Formula; Space group; Functional; Distance to the next valence band [eV]
Tl2ZrI5Cl; I4mm; r2SCAN+rVV10; 0.00
defect chalcopyrite HgIn2Te4; -; r2SCAN+rVV10; 0.00
MgAl2Se2S2; R-3m; r2SCAN+rVV10; 0.00
BaAu(HF2)F4; P-1; DFT (r2SCAN); 0.09
chalcopyrite magnesium silicon phosphide; -; DFT (r2SCAN); 0.21
TlScSe4; P4/nbm; r2SCAN+rVV10; 0.87
C6H16F4N2Si; P2_1; r2SCAN+rVV10; 0.00
KTl3(SeO3)2; C2/m; DFT (r2SCAN); 0.37
Rb4Sn3Cl10; I4/mmm; r2SCAN+rVV10; 0.49
Cs2LiScCl6; Fm-3m; r2SCAN+rVV10; 0.00
MgAlBO4; Pnma; DFT (r2SCAN); 0.00
ScSeO4; Pc; DFT (r2SCAN); 0.00